First-principles data

Q: What does r²SCAN+rVV10 with HSE06 band edges give for F on Te's site in AgInTe2 in I-42d?
A: The zero-phonon energy for electron capture at a centre of charge 0 is 0.56 eV, the relaxation energy for electron capture in charge state 0 is 0.74 eV, the average phonon energy for electron capture in charge state 0 is 13 meV, the lower-bound Huang-Rhys factor for capture of an electron by the defect with charge 0 is 57.3 and the classical barrier for electron capture by multiphonon emission at a center of charge 0 is 0.01 eV.

Task: estimate the DFT-PBEsol result for Al1 As2 In3 N2 in C2, monoclinic.
Answer: DOS within ~0.2 eV of EF 0.045 states/eV per atom

Task: estimate the DFT-r2SCAN result for Cd2 Mg1 O3 in P-3m1, trigonal (-1.5% biaxial strain in the (0001) plane).
Answer: a-axis lattice constant 3.154 Å, unit-cell parameter c 8.121 Å, mass density 7.052 g cm⁻³, average nearest-neighbor distance 2.235 Å, shortest Mg–neighbor distance in the first coordination shell 2.146 Å and first-shell Mg bond distance (max.) 2.146 Å

Task: estimate the DFT-r2SCAN result for Ga4 Pt1 Rh1 Y2 in Amm2, orthorhombic.
Answer: N_4d(EF) of Y in states/(eV·Y atom) 0.72, N_4d(EF) of Rh in states/(eV·Rh atom) 0.49, N_5d(EF) of Pt in states/(eV·Pt atom) 0.22, N_4s(EF) of Ga in states/(eV·Ga atom) 0.038 and N_4p(EF) of Ga in states/(eV·Ga atom) 0.36

Q: What does DFT-r2SCAN give for Co1 Cr1 Ga2 Ir2 Ti2 in P-4m2, tetragonal?
A: The Cr quadrupolar coupling constant CQ (absolute value) is 3.79 MHz, the highest nuclear quadrupole resonance frequency of chromium is 1.89 MHz, the asymmetry parameter η of the Co EFG tensor is 0.00, the Co quadrupolar coupling constant CQ (absolute value) is 2.05 MHz and the highest nuclear quadrupole resonance frequency of cobalt is 0.439 MHz.

Q: What does r²SCAN+rVV10 give for Ba2 La1 Rb1 Te4 in P2/m, monoclinic?
A: The ΔEf is -1.9 eV per atom.

Task: estimate the DFT-r2SCAN result for Ba3 N2 Ni1 O1 in P4/mmm, tetragonal.
Answer: ΔEf -1.2 eV per atom

Q: What does r²SCAN with HSE06 band edges give for F replacing S in Cu1 S2 Sc1 in P3m1, trigonal (site 1a at 0 0 0.62, in the growth that favours it most)?
A: The formation energy in the +1 charge state with the Fermi level at the valence band maximum is 0.42 eV and the formation energy in the 0 charge state with the Fermi level at the valence band maximum is 2.27 eV.

Q: What does r²SCAN+rVV10 give for MnS6F2 in C2/m?
A: The in-plane electron effective mass is 1.6 m_e, the electron DOS mass mde is 1.7 m_e, the conduction-band effective DOS at 300 K is 5.8e+19 per cm³, the energy distance to the next-lowest conduction band with the same spin orientation is 0.29 eV, the hole effective mass is 2.6 m_e and the hole effective mass parallel to the layers is 2.3 m_e.

Task: estimate the r²SCAN+rVV10 result for Sn4 Sr1 Te5 in Immm, orthorhombic.
Answer: B/G 1.84, speed of sound (longitudinal) 3.55 km/s, transverse sound velocity 1.99 km/s, average speed of sound 2.21 km/s, θD 206 K and minimum lattice thermal conductivity 0.41 W/m-K

Task: estimate the DFT-HSE06 result for Cs2CaSnBr6 in Fm-3m.
Answer: theoretical smallest direct gap 3.87 eV, bandgap calculated with spin–orbit coupling (SOC) 3.78 eV and theoretical spin-orbit-corrected direct band-gap energy 3.78 eV

Q: What does r²SCAN with HSE06 band edges give for Cu2 Ge1 Se3 in Cc, monoclinic?
A: The Fermi-level limit for hole doping measured upward from the top of the valence band is -0.67 eV and the n-type doping limit below the CBM is -0.07 eV.

Q: What does r²SCAN and HSE06 give for SrVHO2 in P4/mmm?
A: The static relative permittivity is 21.

Q: What does HSEsol give for Hf1 Zr4 in I4/m, tetragonal?
A: The lowest zone-centre optic mode frequency (negative when imaginary) is 88.28 cm-1.

Task: estimate the DFT-r2SCAN result for Sc2Ga3 in Cmcm.
Answer: average net Bader charge per Sc atom 1.40 e and average net Bader charge per Ga atom -0.93 e

Q: What does r²SCAN, with HSE06's ε∞ give for Mo1 O4 Sc1 in Pbcn, orthorhombic?
A: The static relative permittivity is 36.

Task: estimate the r²SCAN-L result for Pb1 Pt4 Te3 in Pm, monoclinic.
Answer: ΔEf -0.3 eV per atom

Q: What does r²SCAN+U give for O6 Pb1 Pu1 Y1 in P-31c, trigonal?
A: The average net Bader charge per Pb atom is 1.53 e, the average net Bader charge per Y atom is 2.24 e, the average net Bader charge per Pu atom is 2.73 e and the average net Bader charge per O atom is -1.08 e.

Q: What does DFT-r2SCAN give for Zr3N2 in Immm?
A: The CIELAB lightness L* is 80, the CIELAB a* is 0.00, the CIELAB b* (+ yellow, − blue) is 4 and the C*ab is 4.

Q: What does r²SCAN shifted to the HSE06 gap give for Eu1 H1 O12 P4 in P-1, triclinic?
A: The energy at which direct absorption first reaches 1 per micrometre is 3.85 eV, the theoretical absorption edge offset above Eg is 0.02 eV, the energy at which direct absorption first reaches 10 per micrometre is 4.72 eV, the α_dir(589 nm) is 0.00 per μm and the ideal solar conversion efficiency of a 0.5 micron thick PV cell without phonon-assisted absorption is 0.1 %.

Task: estimate the DFT-r2SCAN result for the (100) surface of ZrCrP in Pnma (ending in Zr over Cr).
Answer: outward shift δz of outer Zr atoms with respect to mid-slab -0.23 Å

Task: estimate the DFT-r2SCAN result for Ba4 Si3 Zn1 in Pmm2, orthorhombic.
Answer: imaginary part of the dielectric constant due to interband transitions at 3 eV 11 and imaginary part of the dielectric constant due to interband transitions at 5 eV 5.6

Task: estimate the DFT-r2SCAN result for In1 Pd14 Zr1 in P4/mmm, tetragonal.
Answer: DOS at EF 0.85 per eV per atom

Task: estimate the DFT-HSE06 result for Ga-1212 (Sr2YCu2GaO7).
Answer: size of the largest magnetic moment inside any copper atomic sphere 0.68 Bohr magnetons